First-principles data

[r2SCAN meta-GGA] MgHfO3 (P63/mmc): density ρ = 7.36 g/cm³, cohesive energy Ec = 6.61 eV/atom
[r2SCAN meta-GGA] Y5RhS4 (No. 139): small-sphere absorption in water over the 400–700 nm range = 33 μm²/μm³, small-sphere absorption in water over the 700–1350 nm range = 11 μm²/μm³
[r2SCAN meta-GGA] ErTaO4 (No. 15): mh* (17° from c*) = 1.2 m_e, hole mass 17° off the a-axis = 3.1 m_e, hole effective mass along b = 6.7 m_e
[r²SCAN+U] Cs4NaPu3O12 (No. 87): EFG Vzz (Cs) = 9.14 ×10²¹ V/m², electric field gradient asymmetry η at the cesium nucleus = 0.28, abs(CQ) for Cs = 0.758 MHz, highest zero-field quadrupole resonance frequency of the Cs nuclei = 0.161 MHz, EFG Vzz (Na) = -0.33 ×10²¹ V/m², electric field gradient asymmetry η at the sodium nucleus = 0.00
[r²SCAN+rVV10] CsKGa2I8 (No. 148): EFG Vzz (Cs) = -2.23 ×10²¹ V/m², electric field gradient asymmetry η at the cesium nucleus = 0.00, abs(CQ) for Cs = 0.185 MHz, highest zero-field quadrupole resonance frequency of the Cs nuclei = 0.040 MHz, EFG Vzz (K) = -0.167 ×10²¹ V/m², electric field gradient asymmetry η at the potassium nucleus = 0.00
[HSE06 hybrid DFT] Mn3Cl7F (Cm): calculated lowest direct bandgap = 1.23 eV
[r²SCAN+rVV10] RbTaH2Cl8 (No. 2): volume per atom = 26 Å3/atom
[r2SCAN meta-GGA] Ti10W3N15 (No. 193), spin-restricted: density ρ = 7.37 g/cm³, cohesive energy Ec = 6.67 eV/atom, total DOS at the Fermi energy = 0.24 per eV per atom
[r²SCAN + SOC] Ag2HgSnTeSe3 (Cm) (remark: The undoped crystal's own electrons and holes change the coefficient by 10 μV/K or more up to 10¹⁹ per cm³ at 300 K, up to 10²⁰ at 600 K and up to 10²⁰ at 900 K, and the second set's often at heavier doping and lower temperature too. Those values, of which some even have their sign reversed, hang on the gap, and on giving electrons and holes the same relaxation time. r2SCAN can close a real gap. HSE06 gives these bands a gap of 0.23 eV): intrinsic σ/τ at 300 K = 0.68 ×10¹⁸ per Ω m s, intrinsic σ/τ at 600 K = 2.0 ×10¹⁸ per Ω m s, intrinsic σ/τ at 900 K = 3.8 ×10¹⁸ per Ω m s
[r2SCAN meta-GGA] Cs2SiO2(OH)2 (No. 2): energy above the ground-state hull = 47 meV/atom, cohesive energy Ec = 4.46 eV/atom, density ρ = 3.92 g/cm³
[an optimally tuned hybrid (PBE-based)] KAsO3 (No. 2): tuned percentage of short-range HF exchange = 31.6 %, spread Ω of the Wannier function used in the optimal tuning = 1.75 Å²
[r2SCAN meta-GGA] perovskite TmNiO3 (No. 62) (remark: 4f levels left out): calculated band gap Eg = 0.2 eV
[r2SCAN meta-GGA] Ni12CuAl3 (No. 123): magnetic moment = 0.3 Bohr magnetons per atom
[r2SCAN meta-GGA] Mg2BeCdS4 (No. 160), Cd-site Ag (site 1 of 2), 1 of 6 replaced: energy of substitution = 2.1 eV
[r2SCAN meta-GGA] Pd6Cu2Ag (No. 187): unscreened intraband plasma energy = 6.19 eV, smallest eigenvalue of the unscreened plasma frequency tensor = 4.61 eV, plasmonic FOM (−Re ε/Im ε) at 633 nm = 0.57, solar absorptance of an opaque sample = 31 %, visible transmittance T_vis at a film thickness of 10 nm = 27 %, width of the photon-energy range with hyperbolic dispersion = 0.00 eV
[r²SCAN+rVV10] Tl2ScNpS4 (No. 10): magnetic moment = 0.0 Bohr magnetons per atom